First-principles data

According to r²SCAN+D4, hcp Zn (P6$_{3}$/mmc) has a cell volume of 28.24 Å³ and a number of atoms in the cell of 2.
At the HSE06 level, rhombohedral La$_{4}$Mg$_{3}$Ga (R-3m) shows a cell volume (hexagonal axes) of 722.3 Å³, a number of formula units Z of 3 and a volume per atom of 30.10 Å³.